First-principles data

With MS0, we obtain for Ta6As5P (P-62m) a volume of 16.8 Å³ per atom.
With HSE06, we obtain for the magnesium nickel niobium oxide Mg2NiNb2O8 (C2/c) an electronic permittivity of 4.15, a refractive index of 2.04, a birefringence of 0.077, a reflectance below the gap of 0.117 and an electronic polarisability of 17.4 Å³ per formula unit.
With r2SCAN and HSE06, we obtain for the sodium copper fluoride Na2CuF4 (P21/c) an electronic permittivity of 2.02, an ionic permittivity of 3.66, a refractive index of 1.42, a birefringence of 0.048, a reflectance below the gap of 0.030 and an electronic polarisability of 5.07 Å³ per formula unit.
With r2SCAN with spin–orbit coupling, we obtain for the copper scandium selenide CuScSe2 (C2/m) a valence split off energy of 0.26 eV, a valence spin splitting of 0.00 meV, a valence spin splitting coefficient α of 0.00 eV Å, a conduction spin splitting of 0.00 meV and a conduction spin splitting coefficient α of 0.00 eV Å.
With Meep, on r2SCAN, we obtain for Y2MgPd3 intermetallic (P4/mmm) a wire-grid extinction ratio at 365 nm of 16.7 dB and a wire-grid transmittance at 365 nm of 63 %.
Calculations on the tin niobium oxide SnNb2O6 (Pnma) with r²SCAN yield an energy of formation of -2.52 eV per atom.
With r²SCAN, we obtain for the zirconium niobium fluoride ZrNbF6 (Fm-3m) a net moment of 0.00 μB per atom.
Calculations on BaVO3 (P4/mbm) with HSE06 yield a calculated least direct gap of 1.79 eV, a density of 6.38 g/cm³ and an energy above competing phases of 96 meV/atom.
Calculations on P-62m Pd2Si(0001) on P-3m1 BaMg2As2(0001) with r2SCAN+rVV10 with HSE06 band edges (remark: this method failed a lab check: a barrier's change between two metals on one substrate) yield an electron barrier of 0.682 eV and a hole barrier of 0.891 eV.
Calculations on the palladium lead fluoride PdPbF6 (R-3) (-1% biaxial strain in the (0001) plane) with PET-MAD-S 1.6+D3(BJ) (machine-learned potential) yield a lowest optical phonon at the zone centre (negative if imaginary) of 85.47 cm⁻¹.
With r2SCAN+rVV10, we obtain for C4H8Br2CuN2O4 (C2/c) an energy of formation of -0.40 eV per atom.
With r²SCAN, we obtain for NiAu3Zn intermetallic (Cmcm) a volume of 15.2 Å³ per atom.
Calculations on the sodium nickel oxide Na6NiO4 (Cc) with r2SCAN+U yield a mean Bader basin volume (Na) of 8.8 Å³, a mean Bader basin volume (Ni) of 10.9 Å³ and a mean Bader basin volume (O) of 19.7 Å³.
Calculations on B-V2O5 (C2/c) with r²SCAN yield a mean on site force constant (V) of 524 N/m and a mean on site force constant (O) of 247 N/m.
Calculations on Sr2(Se2O5)(SeO3) (P-1) with r²SCAN yield a strongest infrared line of 540 cm-1, a strongest infrared line's intensity of 782 km/mol, a total infrared intensity of 6224 km/mol and a highest polar longitudinal frequency of 921 cm-1.
Calculations on Mg2VGa3 intermetallic (Cmcm) with r²SCAN yield a mean Bader charge (Mg) of 1.54 e, a mean Bader charge (V) of 0.28 e and a mean Bader charge (Ga) of -1.12 e.
Calculations on VCrMnGa intermetallic (F-43m) with r²SCAN yield an elastic constant (C11) of 231 GPa, an elastic constant (C12) of 81.3 GPa and an elastic constant (C44) of 129 GPa.
Calculations on TiMnCoPt (F-43m) with r²SCAN yield an interband ε2 (3 eV) of 23 and an interband ε2 (5 eV) of 8.3.
With GGA-PBEsol, we obtain for the iridium bismuth telluride IrBiTe (Pmn21) a bulk modulus of 117 GPa.
With r²SCAN, we obtain for the (102) face of BaPdGa intermetallic (Pnma) (remark: perhaps lowered by a distortion) a surface energy of 0.55 J/m².
Calculations on AgO (I41/a) with r²SCAN yield a gap slope with pressure of -28.3 meV/GPa, a calculated gap slope with log volume of 2.32 eV, a calculated least direct gap slope with log volume of 0.21 eV and a hydrostatic bulk modulus of 81.8 GPa.
With r2SCAN+U, we obtain for Ni2CoMn3(PO4)6 (P1) a net moment of 0.00 μB per atom.
With PBEsol+D4, we obtain for the cesium lithium hydride CsLiH2 (R3m) a volume of 17.7 Å³ per atom.
Calculations on VCr3SiB4 (Imm2) with r²SCAN yield a bulk modulus of 295 GPa.